DFT results

Within r2SCAN, tetragonal ZnPt2Mg in I4/mmm is found to have a density of electronic states at εF of 0.22 per eV per atom.